When rhombohedral Zn2SeTe (R3m, No. 160) is calculated with GGA-PBEsol, the volume of the unit cell (hexagonal axes) is 300.0 Å³ and the number of formula units Z is 3.
When Na4AuBr3 (Cmmm) is calculated with PET-OMAD-S (machine-learned potential), the volume of the unit cell is 420.5 Å³ and the number of atoms in the cell is 16.
We ran r²SCAN on tetragonal RbKBi2P2O (I4mm, No. 107) and found that its volume of the unit cell is 385.9 Å³ and its number of atoms in the cell is 14.
We ran rVV10 on hexagonal TiClI3 (P6_3mc, No. 186) and found that its volume of the unit cell (Z = 2) is 396.6 Å³.